Calculations on TiTa3Nb4 (space group P4/mmm) with r2SCAN yield a V<sub>zz</sub>(Ti) of 0.35 ×10²¹ V/m², an EFG asymmetry parameter η at the Ti site of 0.00, an abs(C<sub>Q</sub>) for Ti of 2.08 MHz, a highest NQR transition frequency for Ti of 0.446 MHz, a V<sub>zz</sub>(Nb) of 2.22 ×10²¹ V/m² and an EFG asymmetry parameter η at the Nb site of 0.96.
Calculations on Cd1 Ir1 O6 Te1 (space group P-31c) with r2SCAN yield a distance to the convex hull of 37 meV atom⁻¹, a cohesive energy E<sub>c</sub> of 4.13 eV/atom, a mass density of 7.75 g/cm3 and an energy of formation including the spin-orbit interaction of -1.076 eV/atom.